C6H6O4 (P21/m) / r2SCAN+rVV10 / nearest-neighbour bond length d(C–H) 1.09 Å / nearest-neighbour bond length d(C–O) 1.19 Å / shortest C–C bond length 1.48 Å
KMgBi intermetallic (#129) / r2SCAN+rVV10 / nearest-neighbour bond length d(Mg–Bi) 2.98 Å / nearest-neighbour bond length d(K–Bi) 3.65 Å
La$_{21}$Mn$_{8}$In$_{7}$C$_{12}$ (lanthanum manganese indium carbide) (#225) / DFT-r2SCAN / nearest-neighbour bond length d(Mn–C) 1.92 Å / nearest-neighbour bond length d(La–C) 2.67 Å / nearest-neighbour bond length d(La–In) 3.42 Å
CoPd$_{12}$Sn$_{3}$ intermetallic (#123) / DFT-r2SCAN / nearest-neighbour bond length d(Co–Pd) 2.72 Å / shortest Pd–Pd bond length 2.72 Å / nearest-neighbour bond length d(Pd–Sn) 2.81 Å